Calculated properties

Al1 Gd1 O3 in R-3c was studied in DFT-PBEsol, where its unit cell volume (hexagonal axes) equals 307.0 Å³ and its number of formula units Z equals 6. Within PET-OMat-S (machine-learned potential), C2 In3 S2 Sc1 in R-3m is found to have a unit cell volume (hexagonal axes) of 805.8 Å³, a number of atoms in the cell of 48 and a volume per atom of 16.79 Å³. Mg1 Sc5 Zn4 in P4/mmm was studied in DFT-PBEsol, where its cell volume equals 189.6 Å³ and its number of formula units Z equals 1. Within DFT-r2SCAN, Co1 Ge2 in Cmce is found to have a conventional cell volume of 338.9 Å³ and a number of formula units Z of 8. Within DFT-r2SCAN, Al3 Co1 Sc6 in P21/m is found to have a unit cell volume of 394.4 Å³ and a number of formula units Z of 2. Within optB88-vdW, CrTiSi3C5 in P3m1 is found to have a unit cell volume of 112.4 Å³, a number of formula units Z of 1 and a volume per atom of 11.24 Å³. Within PBE+D3(BJ), rock salt SrO is found to have a unit cell volume (Z = 4) of 137.3 Å³. NaLiInBr3 in P21/m was studied in r2SCAN+rVV10, where its unit cell volume equals 348.5 Å³, its number of atoms in the cell equals 12 and its volume per atom equals 29.04 Å³. Be1 Bi1 Hf1 in Cmcm was studied in r2SCAN+rVV10, where its cell volume equals 249.5 Å³, its number of formula units Z equals 4 and its volume per atom equals 20.79 Å³. Within SOGGA11, Ag1 Ni4 Sb1 in C2/m is found to have a conventional cell volume (Z = 2) of 171.9 Å³. Rh2 Ru1 in Immm was studied in DFT-r2SCAN, where its conventional cell volume (Z = 2) equals 82.08 Å³. Within r2SCAN+rVV10, Nb3 S6 Y1 in P6322 is found to have a volume of the conventional unit cell (20 atoms) of 400.0 Å³ and a volume per atom of 20.00 Å³. Al1 Bi1 Pt2 Zr2 in I-42d was studied in DFT-r2SCAN, where its unit cell volume (24 atoms) equals 514.8 Å³. Ac1 Br6 In2 Na1 in R3 was studied in r2SCAN+rVV10, where its unit cell volume (hexagonal axes, 30 atoms) equals 1095 Å³. H6 Rb3 Rh1 in P-3m1 was studied in DFT-r2SCAN, where its volume of the conventional unit cell equals 224.7 Å³, its number of atoms in the cell equals 10 and its volume per atom equals 22.47 Å³. CdZnSi in P-6m2 was studied in DFT-PBE, where its unit cell volume (9 atoms) equals 174.9 Å³. Within PBE+D3(BJ), gamma-InSe is found to have a unit cell volume (hexagonal axes, Z = 6) of 351.9 Å³. Al in Fm-3m was studied in DFT-PBE, where its cell volume V equals 65.86 Å³ and its number of atoms in the cell equals 4. Within DFT-PBEsol, InRhTe2 in R-3m is found to have a cell volume V (hexagonal axes) of 345.1 Å³ and a number of atoms in the cell of 12. Within DFT-r2SCAN, Al1 Ba2 In3 O8 in P3 is found to have a cell volume V of 253.6 Å³ and a number of formula units Z of 1. Within HSEsol, Cd2SnGeP4 in I-4 is found to have a unit-cell volume (16 atoms) of 372.6 Å³. Ge1 Si11 in Pmm2 was studied in DFT-r2SCAN, where its volume of the conventional unit cell equals 245.1 Å³ and its number of atoms in the cell equals 12. Within r2SCAN+rVV10, NiBSb2 in P-1 is found to have a cell volume of 1538 Å³ and a number of atoms in the cell of 80. B12 Th1 in Fm-3m was studied in DFT-r2SCAN, where its volume of the conventional unit cell (52 atoms) equals 438.9 Å³.